First-principles data

Q: What does r2SCAN+rVV10 give for BaTbAgS3 [C2/m]?
A: The isochoric heat capacity (50 K) is 55.8 J/(mol K), the isochoric heat capacity (100 K) is 100.2 J/(mol K), the isochoric heat capacity (200 K) is 132.6 J/(mol K), the isochoric heat capacity (298 K) is 141.6 J/(mol K), the isochoric heat capacity (600 K) is 147.6 J/(mol K) and the isochoric heat capacity (1000 K) is 148.8 J/(mol K).

Q: What does DFT (r2SCAN) give for triclinic Ho₂CuGe₄O₁₂ [P-1, No. 2]?
A: The isochoric heat capacity (50 K) is 63 J/(mol K), the isochoric heat capacity (100 K) is 158 J/(mol K), the isochoric heat capacity (200 K) is 279 J/(mol K), the isochoric heat capacity (298 K) is 348 J/(mol K), the isochoric heat capacity (600 K) is 431 J/(mol K) and the isochoric heat capacity (1000 K) is 458 J/(mol K).

Task: estimate the DFT (r2SCAN) result for BaBe(PO4)F [Cc].
Answer: isochoric heat capacity (50 K) 28.0 J/(mol K), isochoric heat capacity (100 K) 60.0 J/(mol K), isochoric heat capacity (200 K) 102.4 J/(mol K), isochoric heat capacity (298 K) 130.4 J/(mol K), isochoric heat capacity (600 K) 172.8 J/(mol K) and isochoric heat capacity (1000 K) 188.8 J/(mol K)

Task: estimate the DFT (r2SCAN) result for rhombohedral Ag₃NSeO₃ [R3c, No. 161].
Answer: isochoric heat capacity (50 K) 65.6 J/(mol K), isochoric heat capacity (100 K) 100.0 J/(mol K), isochoric heat capacity (200 K) 139.2 J/(mol K), isochoric heat capacity (298 K) 161.6 J/(mol K), isochoric heat capacity (600 K) 187.2 J/(mol K) and isochoric heat capacity (1000 K) 194.4 J/(mol K)

Task: estimate the DFT (r2SCAN) result for Cu2HgGeTeS3 [Cm].
Answer: isochoric heat capacity (50 K) 70.4 J/(mol K), isochoric heat capacity (100 K) 125.6 J/(mol K), isochoric heat capacity (200 K) 172.0 J/(mol K), isochoric heat capacity (298 K) 185.6 J/(mol K), isochoric heat capacity (600 K) 196.0 J/(mol K) and isochoric heat capacity (1000 K) 198.4 J/(mol K)

Task: estimate the DFT (r2SCAN) result for monoclinic IrSbP [P2₁/c, No. 14].
Answer: isochoric heat capacity (50 K) 14.1 J/(mol K), isochoric heat capacity (100 K) 37.5 J/(mol K), isochoric heat capacity (200 K) 59.1 J/(mol K), isochoric heat capacity (298 K) 66.6 J/(mol K), isochoric heat capacity (600 K) 72.6 J/(mol K) and isochoric heat capacity (1000 K) 74.1 J/(mol K)

Q: What does DFT (r2SCAN) give for stillwellite-type strontium borophosphate (SrBPO5)?
A: The isochoric heat capacity (50 K) is 21.6 J/(mol K), the isochoric heat capacity (100 K) is 51.2 J/(mol K), the isochoric heat capacity (200 K) is 92.0 J/(mol K), the isochoric heat capacity (298 K) is 121.6 J/(mol K), the isochoric heat capacity (600 K) is 168.0 J/(mol K) and the isochoric heat capacity (1000 K) is 186.4 J/(mol K).

Task: estimate the DFT (r2SCAN) result for tetragonal Fe₅B₃ [I4/mcm, No. 140].
Answer: isochoric heat capacity (50 K) 11.2 J/(mol K), isochoric heat capacity (100 K) 56.0 J/(mol K), isochoric heat capacity (200 K) 123.2 J/(mol K), isochoric heat capacity (298 K) 155.2 J/(mol K), isochoric heat capacity (600 K) 186.4 J/(mol K) and isochoric heat capacity (1000 K) 194.4 J/(mol K)

Task: estimate the DFT (r2SCAN) result for hexagonal Eu₂PdSi₃ [P6/mmm, No. 191].
Answer: isochoric heat capacity (50 K) 46.8 J/(mol K), isochoric heat capacity (100 K) 90.6 J/(mol K), isochoric heat capacity (200 K) 125.4 J/(mol K), isochoric heat capacity (298 K) 137.4 J/(mol K), isochoric heat capacity (600 K) 146.4 J/(mol K) and isochoric heat capacity (1000 K) 148.2 J/(mol K)

Q: What does DFT (r2SCAN) give for hexagonal BaSr₂Y₆O₁₂ [P-6, No. 174]?
A: The isochoric heat capacity (50 K) is 78 J/(mol K), the isochoric heat capacity (100 K) is 204 J/(mol K), the isochoric heat capacity (200 K) is 370 J/(mol K), the isochoric heat capacity (298 K) is 439 J/(mol K), the isochoric heat capacity (600 K) is 500 J/(mol K) and the isochoric heat capacity (1000 K) is 514 J/(mol K).

Task: estimate the DFT (r2SCAN) result for triclinic AgZnF₅ [P-1, No. 2].
Answer: isochoric heat capacity (50 K) 38.5 J/(mol K), isochoric heat capacity (100 K) 81.9 J/(mol K), isochoric heat capacity (200 K) 128.8 J/(mol K), isochoric heat capacity (298 K) 149.1 J/(mol K), isochoric heat capacity (600 K) 167.3 J/(mol K) and isochoric heat capacity (1000 K) 172.2 J/(mol K)

Task: estimate the r2SCAN+rVV10 result for hexagonal Sr₄OI₆ [P6₃mc, No. 186].
Answer: isochoric heat capacity (50 K) 157 J/(mol K), isochoric heat capacity (100 K) 222 J/(mol K), isochoric heat capacity (200 K) 256 J/(mol K), isochoric heat capacity (298 K) 265 J/(mol K), isochoric heat capacity (600 K) 272 J/(mol K) and isochoric heat capacity (1000 K) 274 J/(mol K)

Q: What does DFT (r2SCAN) give for alpha-calcium zinc phosphate (CaZn2(PO4)2)?
A: The isochoric heat capacity (50 K) is 40 J/(mol K), the isochoric heat capacity (100 K) is 100 J/(mol K), the isochoric heat capacity (200 K) is 176 J/(mol K), the isochoric heat capacity (298 K) is 220 J/(mol K), the isochoric heat capacity (600 K) is 283 J/(mol K) and the isochoric heat capacity (1000 K) is 308 J/(mol K).

Task: estimate the DFT (r2SCAN) result for orthorhombic sodium ozonide (NaO3) [Imm2, No. 44].
Answer: isochoric heat capacity (50 K) 20.4 J/(mol K), isochoric heat capacity (100 K) 47.6 J/(mol K), isochoric heat capacity (200 K) 68.0 J/(mol K), isochoric heat capacity (298 K) 77.6 J/(mol K), isochoric heat capacity (600 K) 90.8 J/(mol K) and isochoric heat capacity (1000 K) 96.0 J/(mol K)

Q: What does r2SCAN+U give for trigonal KZnCrF₆ [P-31c, No. 163]?
A: The isochoric heat capacity (50 K) is 41.4 J/(mol K), the isochoric heat capacity (100 K) is 95.4 J/(mol K), the isochoric heat capacity (200 K) is 161.1 J/(mol K), the isochoric heat capacity (298 K) is 189.0 J/(mol K), the isochoric heat capacity (600 K) is 214.2 J/(mol K) and the isochoric heat capacity (1000 K) is 220.5 J/(mol K).

Task: estimate the r2SCAN+U result for monoclinic SrNi₂O₄ [P2₁/m, No. 11].
Answer: isochoric heat capacity (50 K) 16.1 J/(mol K), isochoric heat capacity (100 K) 49.0 J/(mol K), isochoric heat capacity (200 K) 104.3 J/(mol K), isochoric heat capacity (298 K) 133.7 J/(mol K), isochoric heat capacity (600 K) 162.4 J/(mol K) and isochoric heat capacity (1000 K) 170.1 J/(mol K)

Q: What does DFT (r2SCAN) give for KOsF6 [R-3]?
A: The isochoric heat capacity (50 K) is 53.6 J/(mol K), the isochoric heat capacity (100 K) is 97.6 J/(mol K), the isochoric heat capacity (200 K) is 142.4 J/(mol K), the isochoric heat capacity (298 K) is 164.8 J/(mol K), the isochoric heat capacity (600 K) is 188.8 J/(mol K) and the isochoric heat capacity (1000 K) is 195.2 J/(mol K).

Q: What does r2SCAN+rVV10 give for orthorhombic Ba₂ScGaSe₅ [Cmc2₁, No. 36]?
A: The isochoric heat capacity (50 K) is 90.9 J/(mol K), the isochoric heat capacity (100 K) is 163.8 J/(mol K), the isochoric heat capacity (200 K) is 205.2 J/(mol K), the isochoric heat capacity (298 K) is 215.1 J/(mol K), the isochoric heat capacity (600 K) is 222.3 J/(mol K) and the isochoric heat capacity (1000 K) is 223.2 J/(mol K).

Task: estimate the r2SCAN+rVV10 result for Sr2AuSb [Fm-3m].
Answer: isochoric heat capacity (50 K) 63.2 J/(mol K), isochoric heat capacity (100 K) 87.2 J/(mol K), isochoric heat capacity (200 K) 96.4 J/(mol K), isochoric heat capacity (298 K) 98.0 J/(mol K), isochoric heat capacity (600 K) 99.2 J/(mol K) and isochoric heat capacity (1000 K) 99.6 J/(mol K)

Task: estimate the DFT (r2SCAN) result for monoclinic BaCaGaF₇ [P2/c, No. 13].
Answer: isochoric heat capacity (50 K) 46 J/(mol K), isochoric heat capacity (100 K) 110 J/(mol K), isochoric heat capacity (200 K) 184 J/(mol K), isochoric heat capacity (298 K) 214 J/(mol K), isochoric heat capacity (600 K) 239 J/(mol K) and isochoric heat capacity (1000 K) 246 J/(mol K)

Task: estimate the DFT (r2SCAN) result for monoclinic Ca₂AlGeP [P2₁/m, No. 11].
Answer: isochoric heat capacity (50 K) 29.5 J/(mol K), isochoric heat capacity (100 K) 70.5 J/(mol K), isochoric heat capacity (200 K) 104.5 J/(mol K), isochoric heat capacity (298 K) 114.5 J/(mol K), isochoric heat capacity (600 K) 122.0 J/(mol K) and isochoric heat capacity (1000 K) 124.0 J/(mol K)

Task: estimate the DFT (r2SCAN) result for Zr3O3N2 [Cm].
Answer: isochoric heat capacity (50 K) 17.6 J/(mol K), isochoric heat capacity (100 K) 56.8 J/(mol K), isochoric heat capacity (200 K) 117.6 J/(mol K), isochoric heat capacity (298 K) 150.4 J/(mol K), isochoric heat capacity (600 K) 184.0 J/(mol K) and isochoric heat capacity (1000 K) 193.6 J/(mol K)

Q: What does DFT (r2SCAN) give for kotoite-type trimagnesium diborate (Mg3(BO3)2)?
A: The isochoric heat capacity (50 K) is 8 J/(mol K), the isochoric heat capacity (100 K) is 46 J/(mol K), the isochoric heat capacity (200 K) is 124 J/(mol K), the isochoric heat capacity (298 K) is 170 J/(mol K), the isochoric heat capacity (600 K) is 233 J/(mol K) and the isochoric heat capacity (1000 K) is 257 J/(mol K).

Q: What does r2SCAN+rVV10 give for orthorhombic SrCaZnSbP [Cmc2₁, No. 36]?
A: The isochoric heat capacity (50 K) is 45.0 J/(mol K), the isochoric heat capacity (100 K) is 86.0 J/(mol K), the isochoric heat capacity (200 K) is 111.5 J/(mol K), the isochoric heat capacity (298 K) is 118.5 J/(mol K), the isochoric heat capacity (600 K) is 123.0 J/(mol K) and the isochoric heat capacity (1000 K) is 124.0 J/(mol K).